Simulation summary

Formula & Symmetry & Theory & Distance to the next valence band [eV] \\
\hline
C6H8Cl2N2Pt & P2/c & r²SCAN+rVV10 & 1.21 \\